First-principles data

Ta3Ti2CN4 [P3m1]
functional: SevenNet-l3i5 (machine-learned potential)
unit cell volume (Z = 1): 106.8 Å³

B2 AuMg [Pm-3m, no. 221]
functional: DFT-HSE06
unit cell volume (Z = 1): 35.40 Å³

PdB [Cmcm]
functional: DFT-r2SCAN
unit cell volume (Z = 4): 83.56 Å³

BeO3Th [R-3c, no. 167]
functional: DFT-r2SCAN
unit cell volume (hexagonal axes): 406.8 Å³
number of atoms in the cell: 30

CdNiSnZn [P3m1, no. 156]
functional: SevenNet-l3i5 (machine-learned potential)
unit cell volume (4 atoms): 78.59 Å³

Ag5Cu [P4/mmm, no. 123]
functional: DFT-r2SCAN
unit cell volume: 97.92 Å³
number of atoms in the cell: 6
volume per atom: 16.32 Å³

GeRh2Zn [P4/mmm, no. 123]
functional: r2SCAN+D3(BJ)
unit cell volume (4 atoms): 53.45 Å³
volume per atom: 13.36 Å³

CuO8Te2Y [P-1, no. 2]
functional: DFT-PBEsol
unit cell volume (Z = 1): 147.6 Å³

B3 CZr
functional: RPBE
unit cell volume (Z = 4): 133.9 Å³

RbClF6 [R-3m]
functional: r2SCAN+D3(BJ)-ATM
unit cell volume (hexagonal axes): 370.2 Å³
number of formula units Z: 3
volume per atom: 15.43 Å³

HfO4Sn [P21212, no. 18]
functional: DFT-PBEsol
unit cell volume: 143.6 Å³
number of formula units Z: 2

C2NbTa [P-6m2, no. 187]
functional: DFT-PBEsol
unit cell volume (4 atoms): 45.37 Å³
volume per atom: 11.34 Å³

O6PoRa2Ti [P4mm, no. 99]
functional: r2SCANh
unit cell volume: 157.7 Å³
number of formula units Z: 1

LiNi2Sn [Fm-3m, no. 225]
functional: MACE-MPA-0 (machine-learned potential)
unit cell volume: 215.4 Å³
number of atoms in the cell: 16

Se2Si [P-3m1, no. 164]
functional: DFT (LDA)
unit cell volume: 62.00 Å³
number of atoms in the cell: 3

Ag2BiCl6K [R-3, no. 148]
functional: PBEsol+D3(BJ)
unit cell volume (hexagonal axes): 835.1 Å³
number of formula units Z: 3